{"compound": "Ge3 Si2 Sn1", "space_group": "Cmc2₁, No. 36", "system": "(010) slab, H-capped slab of thickness 10.5 Å", "method": "r2SCAN", "surface energy referenced to the bulk and molecular H₂ [J/m^2]": 0.194}